First-principles data

Q: What does r²SCAN give for Fe6Zn2Ga in C2/m?
A: The states at the Fermi level is 0.50 per eV per atom.

Task: estimate the r²SCAN result for HfNbSnC (hafnium niobium tin carbide) in P63mc.
Answer: states at the Fermi level 0.57 per eV per atom

Q: What does r²SCAN+rVV10 give for K2AgI4 (potassium silver iodide) in P21/m?
A: The states at the Fermi level is 0.093 per eV per atom.

Q: What does r²SCAN give for HfCuAu4 intermetallic in C2/m?
A: The states at the Fermi level is 0.46 per eV per atom.

Task: estimate the r²SCAN result for AgAu6Al in P4/mmm.
Answer: states at the Fermi level 0.30 per eV per atom

Q: What does r²SCAN give for β-Nb2C in P-31m?
A: The states at the Fermi level is 0.37 per eV per atom.

Q: What does r²SCAN+U give for Ba3Fe2RuO9 (barium iron ruthenium oxide) in P63mc?
A: The states at the Fermi level is 0.38 per eV per atom.

Task: estimate the r²SCAN result for Hf4Ni3Cu intermetallic in Pmm2.
Answer: states at the Fermi level 0.61 per eV per atom

Q: What does r²SCAN give for Mg3Pd4Ag intermetallic in R-3m?
A: The states at the Fermi level is 0.38 per eV per atom.

Q: What does r²SCAN+rVV10 give for BaAgSb2 in P4/nmm?
A: The states at the Fermi level is 0.77 per eV per atom.

Task: estimate the r²SCAN result for Y2NiAuAl4 in Amm2.
Answer: states at the Fermi level 0.22 per eV per atom

Q: What does r²SCAN give for MAX-phase CGeHf2?
A: The states at the Fermi level is 0.35 per eV per atom.